Simulation summary

scandium zinc phosphide ScZn3P3 in P63/mmc
functional: r²SCAN
Vzz at the Sc nucleus: 0.90 ×10²¹ V/m²
electric field gradient asymmetry η at the scandium nucleus: 0.00
magnitude of the Sc quadrupole coupling constant: 4.76 MHz
highest zero-field quadrupole resonance frequency of the Sc nuclei: 1.02 MHz